First-principles data

- cubic Fe5Mn3Nb8 (space group Pm-3m, no. 221): SevenNet-l3i5 (machine-learned potential) unit-cell volume (Z = 1) 230.1 Å³
- trigonal S3SeSnZr (space group P3m1, no. 156): rVV10 unit-cell volume 145.5 Å³, number of formula units Z 1
- Nb2RuMo (space group P4/mmm): DFT-LDA conventional cell volume 62.02 Å³, number of atoms in the cell 4
- monoclinic CdClSbTe2 (space group C2/m, no. 12): PET-MAD-S 1.6 (machine-learned potential) volume of the unit cell 645.6 Å³, number of atoms in the cell 20, volume per atom 32.28 Å³
- rhombohedral AsSe3Tl3 (space group R3m, no. 160): revPBE (remark: it relaxed far from the starting structure) volume of the conventional unit cell (hexagonal axes) 772.2 Å³, number of formula units Z 3
- monoclinic Mg2PbS2Se2Sn (space group Cm, no. 8): r²SCAN cell volume 370.7 Å³, number of atoms in the cell 16
- Cu10Al3 (space group P63/m): r²SCAN volume of the conventional unit cell (Z = 2) 311.7 Å³
- PON (space group I-4m2): r²SCAN conventional cell volume (24 atoms) 323.8 Å³
- orthorhombic HfPtSi2 (space group Pmma, no. 51): PET-OMat-S (machine-learned potential) unit-cell volume 130.6 Å³, number of atoms in the cell 8
- rhombohedral Hg7Se3Te5Zn (space group R3m, no. 160): GGA-PBEsol cell volume (hexagonal axes) 1518 Å³, number of atoms in the cell 48, volume per atom 31.63 Å³
- tetragonal MoNb4W5 (space group P4/mmm, no. 123): r²SCAN volume of the conventional unit cell 166.2 Å³, number of atoms in the cell 10, volume per atom 16.62 Å³
- rock-salt GeSe: r2SCAN+rVV10 unit cell volume 175.4 Å³, number of atoms in the cell 8
- CsCl-type CdSc: GGA-PBEsol volume of the conventional unit cell 42.44 Å³, number of formula units Z 1
- rhombohedral In5N3P2 (space group R3m, no. 160): GGA-PBEsol volume of the conventional unit cell (hexagonal axes) 571.1 Å³, number of formula units Z 3, volume per atom 19.04 Å³
- cubic Co3Te4 (space group Fd-3m, no. 227): r²SCAN volume of the unit cell (Z = 8) 1226 Å³
- Sc5Pt2Sb (space group I4/mcm): r²SCAN cell volume (Z = 4) 675.2 Å³
- Be2HBO3F2 (space group P1): HSE unit cell volume (Z = 1) 92.70 Å³, volume per atom 10.30 Å³
- orthorhombic Bi3NbO7 (space group C2221, no. 20): HSE unit cell volume 651.2 Å³, number of atoms in the cell 44
- trigonal Cd2S3Sn (space group P-3m1, no. 164): optPBE-vdW volume of the conventional unit cell 135.2 Å³, number of atoms in the cell 6
- TaSbSe5 (space group I4mm): GGA-PBEsol unit-cell volume (Z = 2) 625.2 Å³
- cubic BPt6Zr2 (space group Fm-3m, no. 225): vdW-DF3-opt1 volume of the unit cell 559.2 Å³, number of formula units Z 4
- CsAlSe2 (space group Ama2): rev-vdW-DF2 cell volume V 617.7 Å³, number of atoms in the cell 16
- orthorhombic Co15Ni2Pb (space group Cmcm, no. 63): r²SCAN unit cell volume 866.2 Å³, number of atoms in the cell 72
- orthorhombic GaKSe4Sn (space group I222, no. 23): HSE unit cell volume 463.4 Å³, number of atoms in the cell 14
- rhombohedral B2Ga3Sb5 (space group R3m, no. 160): vdW-DF2 unit cell volume (hexagonal axes) 845.8 Å³, number of formula units Z 3, volume per atom 28.19 Å³
- La4Zn8InGa3 (space group Fmm2): r²SCAN unit cell volume (64 atoms) 1337 Å³
- trigonal Ni2Pd (space group P-3m1, no. 164): PET-OMat-S (machine-learned potential) unit-cell volume 37.48 Å³, number of atoms in the cell 3
- Sr2Bi2O7 (space group Imma): r²SCAN unit cell volume (44 atoms) 666.7 Å³
- orthorhombic BaRhZn3 (space group Imma, no. 74): r2SCAN+rVV10 unit cell volume (20 atoms) 438.8 Å³
- tetragonal Li2PbSn (space group P4/mmm, no. 123): MACE-MPA-0 (machine-learned potential) volume of the conventional unit cell (Z = 1) 87.38 Å³, volume per atom 21.84 Å³
- cubic InLa2Pt (space group Fm-3m, no. 225): GGA-PBE volume of the unit cell (16 atoms) 446.2 Å³
- HfTi2SiO8 (space group Pm): MACE-MPA-0 (machine-learned potential) unit cell volume 125.7 Å³, number of atoms in the cell 12